Na4In2PSb (Amm2), on the lattice of Na4Ag2PSb
functional: PET-OMat-S (machine-learned potential)
lowest q = 0 optical phonon frequency ν_opt (minus sign if imaginary): 30.75 cm⁻¹

intermetallic CoAl₂ (P4/mmm, no. 123), Si_Al center, sublattice concentration 1/16
functional: rev-vdW-DF2
D(E) averaged from about 0.4 eV below to about 0.4 eV above EF: 0.469 states/eV per atom